First-principles data

According to r2SCAN+rVV10, SnZnAg2Te2S2 (#42) (at 300 K) has a lattice thermal conductivity of 1.1 W/(m K), an isotopically pure lattice thermal conductivity of 1.1 W/(m K), a lattice thermal conductivity in 100 nm grains of 0.89 W/(m K), a lattice thermal diffusivity of 0.74 mm²/s, an isochoric heat capacity of 1.47 MJ/(m³ K) and a heat capacity weighted anharmonic linewidth percent of frequency of 4.2.
At the DFT-HSE06 level, VGaMn3Se8 (#160) shows a calculated band gap of 0.00 eV.
At the DFT-r2SCAN level, AlGaCu2Se4 (#82) (at 300 K) shows a lattice thermal conductivity of 6.7 W/(m K), an isotopically pure lattice thermal conductivity of 6.8 W/(m K), a lattice thermal conductivity in 100 nm grains of 2.6 W/(m K), a lattice thermal diffusivity of 3.8 mm²/s, an isochoric heat capacity of 1.78 MJ/(m³ K) and a heat capacity weighted anharmonic linewidth percent of frequency of 1.7.
According to DFT-r2SCAN, Bi2CaLi2 (#164) has a density of 5.68 g/cm³, an energy above competing phases of 208 meV/atom, a cohesive energy of 2.50 eV/atom and a states at Fermi level of 0.50 per eV per atom.
At the r2SCAN+U shifted to the HSE06 gap level, Cr2ScYO8 (#22) shows a refractive index at long wavelengths of 2.25, an electronic permittivity of 5.07, a refractive index at 589 nm of 2.99, a birefringence at long wavelengths of 0.183, a birefringence at 589 nm of 0.068 and an onset of direct absorption at 1 per μm of 2.19 eV.
At the DFT-r2SCAN level, IrCaSb2 (#129) shows a shear modulus of 36.4 GPa, a Young's modulus of 92.0 GPa, a Poisson ratio of 0.26, a density of 8.34 g/cm³, a hydrostatic bulk modulus of 61.8 GPa and a universal anisotropy index of 0.72.
At the r2SCAN+rVV10 with HSE06 band edges level, Se vacancy in Bi2Se2S (R3m) (site 3a at 0 0 0.39) (remark: further charges may be stable) shows a zero phonon line (hole capture at charge 0) of 0.70 eV, a relaxation energy (hole capture at charge 0) of 0.35 eV, a mean phonon energy (hole capture at charge 0) of 11 meV, a lower bound on the Huang Rhys factor (hole capture at charge 0) of 33.2, a classical barrier to nonradiative capture (hole capture at charge 0) of 0.09 eV and an emission peak if radiative (hole capture at charge 0) of 0.35 eV.
At the DFT-r2SCAN level, a neutral Ge vacancy in TaNiGe (Pnma) (Ge-rich) shows a unrelaxed formation energy of 3.52 eV.
At the r2SCAN+D3(BJ)-ATM+SOC level, the (001) surface of Mg3WN3 (Cmcm) (6.6 Å film) shows a density of states within about 0.2 eV of the Fermi level of 0.233 states/eV per atom.
At the r2SCAN+rVV10 shifted to the HSE06 gap level, C16H14O4 (#2) shows a refractive index at 589 nm (at 27° from c) of 1.61, a refractive index at 589 nm (at 37° from a) of 2.04 and a refractive index at 589 nm (at 34° from b) of 2.18.
At the DFT-HSE06 level, KAsP2O8 (#147) shows a calculated band gap of 5.48 eV.
At the DFT-HSE06 level, the tungsten-vacancy pair (W(Hf)–V(Hf)) in HZO (#7) (an ordered alloy) (remark: the host may rearrange around W_Hf–v_Hf(+1); W_Hf–v_Hf can rearrange into a lower defect; a level of W_Hf–v_Hf may be missing) shows a transition level above valence band (+1/-2) of 1.63 eV and a transition level below conduction band (+1/-2) of 3.95 eV.